First-principles data

Crystal & Symmetry & Method & Bader volume averaged over W sites [Å^3] & Bader volume averaged over Mo sites [Å^3] \\
\hline
orthorhombic ordered W₀.₂₅Mo₀.₇₅ & Immm, No. 71 & r2SCAN meta-GGA & 16.8 & 15.3 \\